Calculated properties

[HSE06 hybrid DFT] SrCu2GeS4 (P3_221): electronic permittivity = 6.01, refractive index = 2.45, birefringence = 0.001, reflectance below the gap = 0.177, electronic polarisability = 24.7 Å³ per formula unit
[r2SCAN+U and HSE06] NiTa2O6 (P321): electronic permittivity = 4.92, ionic permittivity = 29.8, refractive index = 2.22, birefringence = 0.099, reflectance below the gap = 0.143, electronic polarisability = 13.3 Å³ per formula unit
[r2SCAN meta-GGA] Sr2ZnWO6 (I4/m): electronic permittivity = 4.40, ionic permittivity = 24.1, refractive index = 2.10, birefringence = 0.008, reflectance below the gap = 0.125, electronic polarisability = 15.8 Å³ per formula unit
[r2SCAN meta-GGA] BaB12H12 (P31c): electronic permittivity = 2.82, ionic permittivity = 1.47, refractive index = 1.68, birefringence = 0.007, reflectance below the gap = 0.064, electronic polarisability = 24.4 Å³ per formula unit